DFT results

formula; space group; method; result
monoclinic RbGeClF2; P21/m, no. 11; r²SCAN+rVV10; "hole mass (along a) 0.40 m_e; hole mass (along b) 4.7 m_e"
monoclinic Ca6Si2NH; P21/c, no. 14; r2SCAN; "hole mass (at 15° from the normal to the bc plane) 0.61 m_e; hole mass (along b) 0.63 m_e; hole mass (at 15° from c) 0.70 m_e"